| Compound | Symmetry | Case | Theory | Remark | Result | measured |
|---|---|---|---|---|---|---|
| Zr₆FeSe₂ | P6̄2m | - | DFT (r2SCAN) | - | shortest Zr–Fe bond length 2.58 Å; shortest Zr–Se bond length 2.88 Å | - |
| Ag₂Mn₃S₆ | C2/m | - | DFT (r2SCAN) | - | phonon free energy at 50 K 34 meV/atom; phonon free energy at 100 K 29 meV/atom; phonon free energy at 200 K 10 meV/atom; phonon free energy at 298 K -19 meV/atom; phonon free energy at 600 K -151 meV/atom; phonon free energy at 1000 K -386 meV/atom | - |
| LiAuS | Fddd | - | DFT (r2SCAN) | - | second-order elastic constant C11 54.0 GPa; second-order elastic constant C12 30.3 GPa; second-order elastic constant C13 37.5 GPa; second-order elastic constant C22 66.3 GPa; second-order elastic constant C23 38.3 GPa; second-order elastic constant C33 58.0 GPa | - |
| La(CN2)F | Cmcm | - | DFT (r2SCAN) | - | ratio of bulk to shear moduli (K/G) 2.53; longitudinal sound velocity 5.69 km/s; speed of sound (transverse waves) 2.89 km/s; average sound velocity 3.24 km/s; θD 408 K; glass limit of κ_lat 1.1 W m-1 K-1 | - |
| YNiGeSi | Cmcm | - | DFT (r2SCAN) | - | atomic volume 16.8 Å³/atom | - |
| NaCrTiS₄ | Cm | pressure: 5 GPa | hybrid DFT (HSE06) | - | atomic volume 18.5 Å³/atom | - |
| trigonal MgAl₂C₂ (101̄1) deposited on α-SeO₂ (100) | - | - | r2SCAN+rVV10 with HSE06 band edges | - | VBO (MgAl₂C₂ − SeO₂) 3.37 eV; CBO (MgAl₂C₂ − SeO₂) 0.879 eV | - |
| PdSiS₃ | C2/m | - | rVV10 | - | effective mass of electrons 0.49 m_e | - |
| TlZnInCl₄ | P2₁/m | - | hybrid DFT (HSE06) | - | calculated bandgap 3.89 eV | - |
| SiO₂ | C2/m | - | r2SCAN+rVV10 | - | calculated density 1.71 g/cm³; formation energy with respect to competing phases 42 meV/atom; crystal binding energy relative to isolated atoms 6.52 eV/atom | SiO2 (α-quartz, P3121): cohesive energy 6.41 eV per atom; SiO2 (α-tridymite): density 2.27 g/cm³ (298 K) |
| NiF3 | R-3c | on the lattice of PdF3 | DFT (PBEsol) | - | D(E) averaged from about 0.2 eV below to about 0.2 eV above EF 0.582 states/eV per atom; largest single-site spin moment (m_max) 0.864 μB | - |
| ordered W₀.₅Mo₀.₅S₂ | P6̄m2 | rhenium incorporated on the molybdenum sublattice (Re(Mo)) | r2SCAN+rVV10 with HSE06 band edges | - | photoluminescence linewidth at 300 K for recombination of a valence-band hole with the defect in charge state 0 0.24 eV | - |
| orthorhombic-I ZrO₂ | Pbca | zirconium vacancy (V(Zr)) | hybrid DFT (HSE06) | further charges may be stable | E(-1/0) - E_VBM 1.61 eV; E_CBM - E(-1/0) 3.77 eV; E(-4/-1) - E_VBM 1.98 eV; E_CBM - E(-4/-1) 3.39 eV | - |
| SrCF | C2/m | -3% biaxial strain in the (001) plane | G0W0+BSE | - | Eb^exc of the direct-exciton ground state 1.480 eV; optical gap (lowest bright exciton) 5.752 eV; refractive index at λ = 589 nm from the Bethe–Salpeter equation 1.690 | - |
| BaCu₂SiS₄ | I222 | - | r2SCAN with spin–orbit coupling | - | intrinsic electrical conductivity in the a direction divided by the relaxation time at 900 K 0.00069 ×10¹⁸ per Ω m s; undoped electrical conductivity over relaxation time along the b axis at 900 K 0.00076 ×10¹⁸ per Ω m s; intrinsic c-axis conductivity per unit relaxation time (σc/τ) at T = 900 K 0.00096 ×10¹⁸ per Ω m s | - |
| TaWN₂ | P3m1 | (112̄0) facet, 7.5 Å thick film | DFT (PBEsol) | doubtful: the cells may differ in a second way, such as a distortion that only some of them made, so their differences needn't come from the stated change | D(E) averaged from about 0.2 eV below to about 0.2 eV above EF 0.414 states/eV per atom | - |